First-principles data

## aluminum titanium sulfide (AlTi₃S₆) in P1̄, #2
HSE results
calculated E_g (direct): 0.84 eV

## AgTeS₂O₈ in C2/m, #12
r2SCAN+rVV10 results
calculated E_g (direct): 1.27 eV
calculated band gap in the presence of spin-orbit coupling: 1.01 eV

## diprotactinium pentoxide in C2/c, #15
HSE results
calculated E_g (direct): 4.82 eV
calculated band gap in the presence of spin-orbit coupling: 4.15 eV
calculated E_g^dir (with SOC): 4.48 eV

## cesium thallium tungsten oxide (CsTlW₂O₈) in P3̄m1, #164
r²SCAN results
calculated E_g (direct): 3.80 eV
calculated band gap in the presence of spin-orbit coupling: 3.81 eV

## chromium tantalum niobium oxide (CrTaNbO₆) in P4₂nm, #102
r2SCAN+U results
calculated E_g (direct): 0.27 eV
calculated band gap in the presence of spin-orbit coupling: 0.24 eV

## C18H16N14O2Zn in P-1
HSE results
calculated E_g (direct): 4.03 eV
calculated band gap in the presence of spin-orbit coupling: 4.00 eV

## Nb9MoO25 in C2
HSE results
calculated E_g (direct): 0.14 eV

## Zn₂Ge₃O₈ in C2/m, #12
HSE results
calculated E_g (direct): 4.43 eV
calculated band gap in the presence of spin-orbit coupling: 4.16 eV

## Na2Si2Se5 in Cmcm
HSE results
calculated E_g (direct): 3.55 eV
calculated band gap in the presence of spin-orbit coupling: 3.46 eV

## C₁₂H₈Br₂S in Pc, #7
r2SCAN+rVV10 results
calculated E_g (direct): 2.48 eV

## rubidium thallium molybdenum fluoride (Rb₂TlMo₃F₁₂) in C2/m, #12
HSE results
calculated E_g (direct): 3.57 eV

## In2Te5 in I4/m
r2SCAN+rVV10 results
calculated E_g (direct): 1.26 eV
calculated band gap in the presence of spin-orbit coupling: 1.16 eV

## cesium silver selenide (CsAgSe) in Cmcm, #63
HSE results
calculated E_g (direct): 2.78 eV
calculated band gap in the presence of spin-orbit coupling: 2.68 eV

## LiSH·H₂O in C2/m, #12
HSE results
calculated E_g (direct): 5.52 eV
calculated band gap in the presence of spin-orbit coupling: 5.50 eV

## strontium lanthanum protactinium nitride (Sr₂LaPaN₄) in P2/m, #10
HSE results
calculated E_g (direct): 1.70 eV
calculated band gap in the presence of spin-orbit coupling: 1.50 eV
calculated E_g^dir (with SOC): 1.50 eV

## RaCa2O3 in P-3m1
HSE results
calculated E_g (direct): 3.87 eV